At the PBEsol level, AlInSc2N4 (space group P4mm) (remark: doubtful: two programs disagree under PBEsol) shows a lowest zone-center optical phonon frequency (negative if imaginary) of -92.26 cm⁻¹.
According to HSE06+D3(BJ), Zr2Hf3S6Se4 (space group P3m1) (at 1 GPa) has a lowest zone-center optical phonon frequency (negative if imaginary) of 18.67 cm⁻¹.